Computed values

Formula	Method	Unit cell volume (Z = 4) [Å³]
MnP-type NiGe	PET-OMat-S (machine-learned potential)	109.1